First-principles data

## ScAlZrSe5 (P-1, triclinic)
r²SCAN+rVV10 results
unit-cell volume (Z = 4): 793.6 Å³

## Nb5VIrAu (Pmm2, orthorhombic)
PET-OMat-S (machine-learned potential) results
conventional cell volume: 137.0 Å³
number of formula units Z: 1

## wurtzite CdTe (P63mc)
PBE+D3(BJ) results
volume of the conventional unit cell: 137.2 Å³
number of atoms in the cell: 4
volume per atom: 34.31 Å³

## Hf2WPb (P4/mmm, tetragonal)
r2SCAN results
volume of the conventional unit cell: 81.52 Å³
number of formula units Z: 1

## InBr3 (C2/m, monoclinic)
BEEF-vdW results
cell volume V (16 atoms): 562.5 Å³

## Mg3La (Pm-3m, cubic)
PBEsol results
volume of the conventional unit cell: 108.8 Å³
number of atoms in the cell: 4

## LiGaC4N4 (P-43m, cubic)
WC results
cell volume V: 211.0 Å³
number of formula units Z: 1

## ordered Ge0.5Si0.5O2 (I41md, tetragonal)
CHGNet 0.3.0 (machine-learned potential) results
volume of the unit cell: 212.5 Å³
number of atoms in the cell: 24

## TaPt2 (I4/mmm, tetragonal)
r2SCAN results
unit cell volume (Z = 2): 96.93 Å³

## Fr2NaAlF6 (Fm-3m, cubic)
HSE06 results
volume of the unit cell: 688.3 Å³
number of atoms in the cell: 40
volume per atom: 17.21 Å³

## cubic BaSi2
r2SCAN results
conventional cell volume: 306.2 Å³
number of atoms in the cell: 12

## Sc3YN (Pm-3m, cubic)
r2SCAN results
conventional cell volume (5 atoms): 100.7 Å³

## Rb2MgBr2Cl2 (I4/mmm, tetragonal)
HSE06 results
unit cell volume: 439.1 Å³
number of formula units Z: 2

## Ta3Nb4 (I4/mmm, tetragonal)
PET-OMat-S (machine-learned potential) results
unit cell volume (Z = 2): 255.8 Å³

## BaC3P3O9NH10 (P-1, triclinic)
r2SCAN results
unit-cell volume (Z = 2): 548.1 Å³

## La3Mg7Tl4 (C2/m, monoclinic)
r2SCAN results
unit cell volume (28 atoms): 739.8 Å³